{"compound": "NiB", "space_group": "Pnma", "method": "r2SCAN", "resistivity × MFP, worst axis [×10⁻¹⁶ Ω m²]": 13.1}
{"compound": "rhombohedral ordered Ga1.5Al0.5O3", "space_group": "#148", "method": "r2SCAN", "a-axis thermal pressure coefficient at 300 K [MPa/K]": 4.6, "∂P_b/∂T at constant strain at 300 K [MPa/K]": 4.6, "c-axis thermal pressure coefficient at 300 K [MPa/K]": 4.6}
{"compound": "orthorhombic lithium orthothioborate", "space_group": "#62", "system": "phosphorus-for-sulfur substitution (P_S), 4c site (0.3, 0.25, 0.16)", "method": "HSE06", "E(2+/+) - E_VBM [eV]": 0.45, "E_CBM - E(2+/+) [eV]": 3.68, "E(+/0) - E_VBM [eV]": 1.41, "E_CBM - E(+/0) [eV]": 2.73, "E(0/−) - E_VBM [eV]": 2.09, "E_CBM - E(0/−) [eV]": 2.05}
{"compound": "cubic Ra2MgRuO6", "space_group": "#225", "method": "r2SCAN", "C_abs/V of a small sphere in water (400–700 nm) [μm²/μm³]": 18, "C_abs/V of a small sphere in water (700–1350 nm) [μm²/μm³]": 5.1}
{"compound": "orthorhombic MnNiPdPt", "space_group": "#47", "method": "r2SCAN + spin-orbit coupling", "spin contribution to the magnetization [T]": 1.13}
{"compound": "triclinic NaNb2WO8", "space_group": "#2", "method": "r2SCAN+U", "total magnetic moment per atom [μB/atom]": 0.00}
{"compound": "monoclinic ordered Sc2AsTe0.5Se0.5", "space_group": "#10", "method": "r2SCAN", "R(450 nm) [%]": 33, "R(550 nm) [%]": 31, "R(633 nm) [%]": 29, "R(650 nm) [%]": 29}
{"compound": "monoclinic Cd2P3Cl", "space_group": "#15", "method": "r2SCAN", "strongest IR peak position [1/cm]": 138, "intensity of the strongest IR band [km/mol]": 202, "sum of IR intensities [km/mol]": 778, "frequency of the highest polar LO mode [1/cm]": 449}
{"compound": "monoclinic La5YN6", "space_group": "#12", "method": "r2SCAN", "2p orbital population per N atom (occupied states)": 4.0, "normalized first moment of the occupied N 2p projected density of states about the VBM [eV]": -1.31}
{"compound": "La2CuAg2", "space_group": "Amm2", "method": "r2SCAN", "spectral extent of optical hyperbolicity [eV]": 0.00, "interband ε_2 averaged over 800–2500 nm": 46}
{"compound": "monoclinic CsRhP2S7", "space_group": "#5", "method": "r2SCAN+rVV10 shifted to the HSE06 gap", "long-wavelength limit of the optical refractive index n_∞": 2.35, "high-frequency relative permittivity": 5.52, "n at 589 nm": 2.51, "birefringence Δn at long wavelengths": 0.260, "birefringence at a wavelength of 589 nm": 0.346, "direct-transition absorption onset at α = 1 × 10⁴ cm⁻¹ [eV]": 2.71}
{"compound": "tetragonal HoAgTe2", "space_group": "#113", "system": "n-type carriers", "method": "r2SCAN + spin-orbit coupling", "remark": "The undoped crystal's own electrons and holes change the coefficient by 10 μV/K or more up to 10¹⁸ per cm³ at 900 K, and the second set's often at heavier doping and lower temperature too. Those values hang on the gap, and on giving electrons and holes the same relaxation time. r2SCAN usually makes a gap too narrow. In the DFT code and without spin-orbit coupling, HSE06 gives these bands a gap of 1.42 eV", "Seebeck coefficient (1e+18 cm⁻³ doping, 600 K) [μV K⁻¹]": -597, "Seebeck coefficient (1e+19 cm⁻³ doping, 600 K) [μV K⁻¹]": -401, "Seebeck coefficient (1e+20 cm⁻³ doping, 600 K) [μV K⁻¹]": -221, "Seebeck coefficient (1e+21 cm⁻³ doping, 600 K) [μV K⁻¹]": -93}
{"compound": "monoclinic AgZnNi2F8", "space_group": "#12", "method": "r2SCAN+U", "vibrational contribution to the free energy at 50 K [meV atom⁻¹]": 48, "vibrational contribution to the free energy at 100 K [meV atom⁻¹]": 46, "vibrational contribution to the free energy at 200 K [meV atom⁻¹]": 33, "vibrational contribution to the free energy at 298 K [meV atom⁻¹]": 12, "vibrational contribution to the free energy at 600 K [meV atom⁻¹]": -94, "vibrational contribution to the free energy at 1000 K [meV atom⁻¹]": -292}
{"compound": "orthorhombic magnesium silicon nitride", "space_group": "#33", "method": "r2SCAN", "r2SCAN phonon thermal conductivity κ_ph in the direction of best heat conduction at 300 K [W/m·K]": 60.83}
{"compound": "La3Rh4Sb4", "space_group": "Immm", "method": "r2SCAN", "interband ε_2 averaged over 800–2500 nm": 22}
{"compound": "CdZnSeS", "space_group": "R3m", "method": "HSE06 + spin-orbit coupling", "intrinsic Seebeck coefficient at 900 K [μV K⁻¹]": -567}